Rh2CdSn (space group Fm-3m); PET-OMat-S (machine-learned potential); unit cell volume (Z = 4) 270.0 Å³; volume per atom 16.88 Å³
CuSn2S4 (space group P4332); r²SCAN+rVV10; unit cell volume (56 atoms) 1183 Å³; volume per atom 21.13 Å³
eta-AuSn4 (space group Ccce); DFT-HSE06; unit cell volume 507.3 Å³; number of atoms in the cell 20; volume per atom 25.36 Å³
HfSiC2 (space group Pmn21); DFT-r2SCAN; unit cell volume (8 atoms) 91.70 Å³; volume per atom 11.46 Å³